Calculated properties

formula  space group  theory  result
AlTl2F6  C2/m  DFT (PBEsol)  volume of the unit cell (18 atoms) 271.3 Å³
PbHgSe  P3m1  r2SCAN meta-GGA  unit-cell volume (3 atoms) 93.39 Å³; volume per atom 31.13 Å³
Cu2NiZr  Cm  DFT (PBEsol)  conventional cell volume (Z = 12) 649.4 Å³; volume per atom 13.53 Å³
PdAu4Sn  P-1  DFT (PBEsol)  cell volume (6 atoms) 104.1 Å³